Task: estimate the r²SCAN result for Ca2Be3O5 in P-421m.
Answer: unit cell volume 223.2 Å³, number of formula units Z 2 and volume per atom 11.16 Å³

Q: What does r2SCAN+U give for trigonal lithium chromite in No. 164?
A: The unit cell volume is 35.60 Å³ and the number of formula units Z is 1.

Task: estimate the r²SCAN result for rhombohedral BaPdInGa intermetallic in No. 160.
Answer: unit cell volume (hexagonal axes, 12 atoms) 323.8 Å³ and volume per atom 26.99 Å³

Q: What does EAM (force field) give for cubic wolfram in No. 223?
A: The unit cell volume (8 atoms) is 132.7 Å³.